| formula | symmetry | method | shear modulus (Hill average) [GPa] | Young's modulus (Hill average) [GPa] | elastic constant C11 [GPa] | elastic constant C12 [GPa] | elastic constant C13 [GPa] | elastic constant C33 [GPa] |
|---|---|---|---|---|---|---|---|---|
| CoNiCu4 | P3m1 | PET-OMat-S (machine-learned potential) | 61.04 | 162.4 | 269.4 | 118.4 | 94.88 | 276.5 |